formula	symmetry	functional	result
Na$_2$MnGe$_2$Se$_6$	I4/mcm	r2SCAN0	unit cell volume 1215 Å³; number of atoms in the cell 44
Pt$_3$TeS$_2$Se$_3$	Cm	rVV10	unit cell volume 392.6 Å³; number of formula units Z 2